Simulation summary

| Crystal | Symmetry | Functional | Remark | RPBE dissociative adsorption energy of H2O (adjacent fragments) [eV] |
|---|---|---|---|---|
| (001)-oriented Y4AsSe3 surface | I4/mmm, tetragonal | RPBE | on the Y2AsSe side of (001), next to Y | -1.00 |